First-principles data

Na3AgPdPtSe4 (space group Pmn21) by r2SCAN+rVV10 => total magnetic moment 0.00 μB per formula unit